Simulation summary

Crystal & Space group & Functional & Photodiode electron mobility μn [cm² V⁻¹ s⁻¹] & μh (photodiode) [cm² V⁻¹ s⁻¹] \\
\hline
In₆S₇ & P2₁/m & AMSET (on HSE06's bands) & 35.0 & 28.6 \\